First-principles data

| formula | space group | functional | result |
|---|---|---|---|
| potassium dibromotetranitroplatinate(IV) | P2_1/c, No. 14 | r²SCAN | K-projected ⟨ωph⟩ 108 1/cm; Pt-projected ⟨ωph⟩ 161 1/cm; N-projected ⟨ωph⟩ 830 1/cm; Br-projected ⟨ωph⟩ 118 1/cm; O-projected ⟨ωph⟩ 456 1/cm |
| LiGaSi | F-43m | r²SCAN | Li-projected ⟨ωph⟩ 321 1/cm; Ga-projected ⟨ωph⟩ 164 1/cm; Si-projected ⟨ωph⟩ 282 1/cm |
| SrGaS3 | P-1 | r²SCAN | Sr-projected ⟨ωph⟩ 100 1/cm; Ga-projected ⟨ωph⟩ 182 1/cm; S-projected ⟨ωph⟩ 232 1/cm |
| Ca2AuBi | Fm-3m | r2SCAN+rVV10 | DOS-weighted average phonon frequency ωav 101 1/cm; Debye temperature from the mean phonon frequency 193 K; max. phononic bandgap width 28 1/cm; phonon zero-point energy EZP 18.7 meV atom⁻¹; specific heat cv at 298 K 0.200 kJ/(kg K) |